| Formula | Space group | Theory | Result |
|---|---|---|---|
| Cr3B4 | Immm, orthorhombic | SCAN | unit cell volume 114.4 Å³; number of formula units Z 2 |
| Zr3Pd2In3 | P-62m | r2SCAN | volume of the conventional unit cell (8 atoms) 163.8 Å³ |